First-principles data

Within r2SCAN, HfO2 (space group Pca21) (remark: signs depend on the cell's orientation) is found to have an electrons' part of the Pockels coefficient (r13) of 0.80 pm/V, an electrons' part of the Pockels coefficient (r33) of -1.26 pm/V, an electrons' part of the Pockels coefficient (r23) of 0.43 pm/V, an electrons' part of the Pockels coefficient (r51) of 0.80 pm/V and an electrons' part of the Pockels coefficient (r42) of 0.45 pm/V. InAlN2 (space group Pna21) was studied in r2SCAN (remark: signs depend on the cell's orientation), where its electrons' part of the Pockels coefficient (r33) equals 0.03 pm/V, its electrons' part of the Pockels coefficient (r13) equals -0.20 pm/V, its electrons' part of the Pockels coefficient (r51) equals -0.19 pm/V, its electrons' part of the Pockels coefficient (r23) equals 0.30 pm/V and its electrons' part of the Pockels coefficient (r42) equals 0.29 pm/V. Within r2SCAN and r2SCAN+rVV10, Zn2AuGaTe4 (space group I-42m) (remark: signs depend on the cell's orientation) is found to have an electrons' part of the Pockels coefficient (r41) of -5.38 pm/V and an electrons' part of the Pockels coefficient (r63) of -5.23 pm/V. Mg3Te2Se (space group Cc) was studied in r2SCAN and r2SCAN+rVV10 (remark: signs depend on the cell's orientation), where its electrons' part of the Pockels coefficient (r33) equals 1.54 pm/V, its electrons' part of the Pockels coefficient (r11) equals -1.06 pm/V, its electrons' part of the Pockels coefficient (r62) equals 1.06 pm/V, its electrons' part of the Pockels coefficient (r21) equals 1.06 pm/V, its electrons' part of the Pockels coefficient (r42) equals -0.75 pm/V and its electrons' part of the Pockels coefficient (r51) equals -0.74 pm/V. Al8SbAs7 (space group F-43m) was studied in r2SCAN (remark: signs depend on the cell's orientation), where its electrons' part of the Pockels coefficient (r41) equals 1.66 pm/V. MgSnAsP (space group Cc) was studied in r2SCAN and r2SCAN+rVV10 (remark: signs depend on the cell's orientation), where its electrons' part of the Pockels coefficient (r23) equals -4.10 pm/V, its electrons' part of the Pockels coefficient (r13) equals 4.04 pm/V, its electrons' part of the Pockels coefficient (r42) equals -3.81 pm/V, its electrons' part of the Pockels coefficient (r51) equals 3.74 pm/V, its electrons' part of the Pockels coefficient (r53) equals 0.25 pm/V and its electrons' part of the Pockels coefficient (r21) equals 0.29 pm/V. Within r2SCAN, Zn4Se3S (space group P-43m) (remark: signs depend on the cell's orientation) is found to have an electrons' part of the Pockels coefficient (r41) of 1.98 pm/V.